Compound; Space group; Case; Functional; Remark; Result
CdZnTe2; R3m; Cr on Zn's site, in the growth that favours it most; r²SCAN+rVV10 with HSE06 band edges; further charges may be stable; "E_form at the VBM (q = +2) 1.08 eV; E_form at the VBM (q = +1) 0.47 eV; E_form at the VBM (q = 0) 0.71 eV; E_form at the VBM (q = -1) 1.89 eV"
PRbSSe2; No. 71; 300 K; r²SCAN+rVV10; -; "median vg of heat-carrying phonons along the κ_max direction 1.3 km/s; median lifetime of heat-carrying phonons along the direction of highest thermal conductivity 1.7 ps"
B2 LiTl(110) on B3 AlSb(110); -; -; r²SCAN+rVV10; -; "minimum interfacial distance 2.78 Å; interface dipole -0.97 eV"
Ba3Li4P4Sr; No. 12; -; LDA; -; formation energy from the elements -0.98 eV atom⁻¹
HfN3Y2; No. 71; -; r²SCAN; -; "unscreened Drude ħω_p 5.29 eV; minimum Drude plasma frequency over polarization directions 5.13 eV; lowest plasmon energy 2.09 eV; photon-energy span of the clear window above the plasmon 0.76 eV; plasmonic figure of merit −ε′/ε″ at 633 nm 1.6; percentage of solar radiation absorbed by an opaque slab 41 %"
NiZr3; No. 123; -; r²SCAN; -; "C11 194 GPa; C12 66.8 GPa; C13 89.1 GPa; C33 148 GPa; C44 52.9 GPa; C66 31.2 GPa"
TeZn; No. 181; (11-20) plane strained biaxially by -2.4%; SevenNet-0+D3(BJ) (machine-learned potential); -; "E_strained − E_unstrained 6.750 meV/atom; mean biaxial stress (tension positive) -1.806 GPa"
Ba3CuO9Te2; No. 164; -; r²SCAN; -; "C11 197 GPa; C12 87.8 GPa; C13 71.0 GPa; C33 221 GPa; C44 35.7 GPa; C14 23.6 GPa"